r²SCAN run on sodium yttrium oxide (NaYO2) (C2/c, #15) finished: maximum polar-mode LO frequency ωLO = 601 cm⁻¹
r²SCAN shifted to the HSE06 gap run on Ba2La2MgTi3O12 (P-3, #147) finished: long-wavelength limit of the optical refractive index n∞ = 2.22, electronic dielectric constant = 4.91, index of refraction at 589 nm = 2.29, birefringence in the long-wavelength limit = 0.014, 589 nm birefringence = 0.013, νd = 21
r²SCAN+rVV10 run on RbHBrF (Cm) finished: convex hull distance ΔE_hull = 1 meV atom⁻¹, cohesive energy = 3.22 eV/atom, volumetric mass density = 3.36 g cm⁻³
r²SCAN run on NbMn (Pm-3m) finished: bulk modulus = 232 GPa
r²SCAN run on MgNi2Sn2 intermetallic (Pmmn, #59), (001) surface plane, terminated by a half layer of Ni, with Sn beneath and, on the other side, terminated by a half layer of Ni, with MgSn beneath finished: average surface energy of the two slab faces = 1.24 J/m², mean tensile surface stress τ (in-plane average) = 0.1 N/m
r²SCAN run on YB5O9 (P2_1/c, #14) finished: energy separation ΔE to the next valence band = 0.00 eV
r²SCAN run on Ba3Ir4Sn4 intermetallic (I-43m, #217) finished: unscreened Drude plasma energy = 2.47 eV, energy of the lowest plasmon mode = 11.91 eV, absorptance averaged over the solar spectrum in the opaque limit = 53 %, daylight transmittance of a 10 nm film = 32 %, average interband ε₂ between 800 and 2500 nm = 18
HSE06 run on IrNi7 intermetallic (Fm-3m, #225) (remark: without LO-TO splitting) finished: maximum zone-center phonon frequency (no LO-TO splitting) = 288 cm⁻¹
r²SCAN+rVV10 run on rubidium nickel chromium selenide (Rb2NiCrSe4) (Fddd, #70) finished: magnitude of the Ni quadrupole coupling constant = 38.6 MHz, max. NQR freq. (Ni) = 19.3 MHz, electric field gradient Vzz at Cr = -4.49 ×10²¹ V/m², EFG asymmetry (Cr) = 0.42, magnitude of the Cr quadrupole coupling constant = 16.3 MHz, max. NQR freq. (Cr) = 8.38 MHz
r²SCAN run on lutetium cobalt germanide (LuCo6Ge6) (P6/mmm, #191) finished: imaginary part of the interband dielectric function at 3 eV = 15, imaginary part of the interband dielectric function at 5 eV = 14
r²SCAN+rVV10 with HSE06 band edges run on P42/mnm TaO2(100) on P-3m1 BaMg2P2(0001) (remark: this method failed a lab check: a barrier's change between two metals on one substrate) finished: ΦBn = 1.14 eV, ΦBp = 0.620 eV
r²SCAN run on hafnium silicide (HfSi2) (P6_222, #180) finished: unit-cell edge length a = 4.939 angstrom, c lattice constant = 6.822 angstrom, volumetric mass density = 8.112 g cm⁻³, mean distance to the closest neighbouring atom = 2.666 angstrom; vs experiment: HfSi2 (orthorhombic, Cmcm): density = 8.03 g/cm³ (theoretical (X-ray) density)